Within GGA-PBE, ordered Zr0.5Ti0.5Si (space group Pmn21) is found to have a volume of the unit cell (8 atoms) of 130.8 Å³ and a volume per atom of 16.35 Å³.

Ti6BSb2 (space group P-62m) was studied in r²SCAN+rVV10, where its unit-cell volume equals 148.7 Å³ and its number of formula units Z equals 1.

Within HSE06+D3(BJ), Bi2Te2O (space group C2/m) is found to have a unit-cell volume (Z = 2) of 256.0 Å³ and a volume per atom of 25.60 Å³.

Within PBE+D3(BJ), TaNb3O8 (space group P2/m) is found to have a cell volume V of 145.7 Å³ and a number of formula units Z of 1.

CaMg4Fe3P16O48 (space group P-1) was studied in r²SCAN+U, where its unit cell volume (Z = 1) equals 883.4 Å³.

Al3PAs2 (space group P3m1) was studied in MS2, where its unit cell volume (Z = 1) equals 132.7 Å³.

Within GGA-PBEsol, CaAuInGa (space group C2/m) is found to have a unit cell volume of 337.6 Å³ and a number of atoms in the cell of 16.

MgZnSeTe (space group Pmm2) was studied in r²SCAN, where its volume of the unit cell equals 110.4 Å³ and its number of formula units Z equals 1.

Within SevenNet-l3i5 (machine-learned potential), KNa2CuO2 (space group I4/mmm) is found to have a cell volume V of 205.9 Å³ and a number of atoms in the cell of 12.

Within GAM, 2H-copper aluminum oxide is found to have a unit-cell volume (8 atoms) of 83.91 Å³.

Within GGA-PBEsol, In3P2Sb (space group I-4m2) is found to have a volume of the conventional unit cell (Z = 2) of 339.3 Å³.

Within r²SCAN, MnNi2Ge3 (space group Cmmm) is found to have a unit cell volume (12 atoms) of 175.4 Å³.

Within HSE, V2W2CN3 (space group Pmm2) is found to have a unit cell volume (Z = 1) of 74.64 Å³.

Within GGA-PBEsol, La2Pt2In (space group P4/mbm) is found to have a unit cell volume (Z = 2) of 238.6 Å³.

Within r²SCAN+rVV10, Hg2ZnMnTe4 (space group I-42m) is found to have a volume of the unit cell of 513.1 Å³ and a number of formula units Z of 2.

indium(I) sulfide (In2S) (space group R-3m) was studied in BLYP (remark: doubtful: it relaxed to a cell whose proportions differ from the given one's by over 8%), where its unit cell volume (hexagonal axes) equals 635.1 Å³ and its number of atoms in the cell equals 18.

Within r²SCAN+rVV10, C10H14O2 (space group Cc) is found to have a unit cell volume (104 atoms) of 843.4 Å³ and a volume per atom of 8.110 Å³.

Within r²SCAN, HgZnTe2 (space group I-42d) is found to have a unit cell volume of 507.5 Å³ and a number of formula units Z of 4.

Within GGA-PBEsol, In2Al3Sb5 (space group R3m) is found to have a unit cell volume (hexagonal axes) of 937.4 Å³ and a number of formula units Z of 3.

YScAlN3 (space group Imm2) was studied in optB88-vdW, where its unit cell volume (12 atoms) equals 140.9 Å³ and its volume per atom equals 11.74 Å³.

C5Ge4Si3 (space group P3m1) was studied in GGA-PBEsol, where its volume of the conventional unit cell equals 151.0 Å³ and its number of atoms in the cell equals 12.

Within r²SCAN, AgInHfS3 (space group Cmcm) is found to have a unit cell volume of 559.2 Å³ and a number of formula units Z of 4.

Within r²SCAN, LiSbS2 (space group P21/m) is found to have a conventional cell volume of 175.8 Å³ and a number of formula units Z of 2.

ordered Zn0.75Cd0.25O (space group P-43m) was studied in MACE-MPA-0+D3(BJ) (machine-learned potential), where its cell volume V equals 105.1 Å³ and its number of atoms in the cell equals 8.

Within PET-MAD-S 1.6+D3(BJ) (machine-learned potential), ZrF2 (space group R3m) is found to have a conventional cell volume (hexagonal axes, Z = 3) of 126.7 Å³ and a volume per atom of 14.08 Å³.

Within r²SCAN, MgCdSiS4 (space group I-4) is found to have a volume of the unit cell (14 atoms) of 318.2 Å³.

Within MACE-MPA-0 (machine-learned potential), LiFeVO4 (space group Cmcm) is found to have a volume of the conventional unit cell of 329.0 Å³ and a number of formula units Z of 4.

Within GGA-PBE, BaLa2TiO6 (space group R32) is found to have a unit-cell volume (hexagonal axes, 30 atoms) of 546.5 Å³.

fcc Ir (space group Fm-3m) was studied in GGA-PBEsol, where its unit cell volume equals 56.18 Å³ and its number of atoms in the cell equals 4.

Within HISS, AuCuBr6 (space group R-3) is found to have a volume of the unit cell (hexagonal axes) of 644.5 Å³ and a number of formula units Z of 3.

half-Heusler yttrium platinum antimonide was studied in CHGNet 0.3.0 (machine-learned potential), where its unit-cell volume (Z = 4) equals 290.3 Å³.

Within MS2, gallium tantalate (GaTaO4) (space group Cmmm) is found to have a cell volume V of 131.0 Å³ and a number of formula units Z of 2.